First-principles data

- Tm3Bi13O24 (space group P1): r²SCAN unit-cell volume 634.8 Å³, number of formula units Z 1, volume per atom 15.87 Å³